DFT results

1. SrNi2F6 (space group P-31m, trigonal): r2SCAN+U linear pressure coefficient of E_g 6.3 meV/GPa, calculated derivative of the band gap with respect to ln V -0.49 eV, calculated V(∂E_g^dir/∂V) -0.49 eV, d ln μ/d ln V of the magnetic moment μ -0.01, inverse volume compressibility 77.9 GPa
2. PrSF (space group P4/nmm): DFT-r2SCAN (remark: 4f levels left out) linear pressure coefficient of E_g -20.0 meV/GPa, calculated derivative of the band gap with respect to ln V 2.09 eV, calculated V(∂E_g^dir/∂V) 2.09 eV, inverse volume compressibility 105 GPa